- rhombohedral Al3ZnNb2 (space group #166): MACE-MPA-0 (machine-learned potential) unit cell volume (hexagonal axes) 284.0 Å³, number of formula units Z 3
- cubic Ge3N4 (space group #220): PBEsol unit cell volume (Z = 4) 315.5 Å³
- monoclinic GeTiO4 (space group #4): PBE unit cell volume 257.9 Å³, number of atoms in the cell 12, volume per atom 21.49 Å³
- trigonal Zn2Cd2Se2TeS (space group #156): Stillinger-Weber (force field) unit cell volume 206.4 Å³, number of atoms in the cell 8, volume per atom 25.79 Å³